Simulation summary

SnMoO4 (I41md); r2SCAN meta-GGA; spectrally averaged (400–700 nm) volume-normalised absorption of a small nanosphere in water: 1.2 μm² per μm³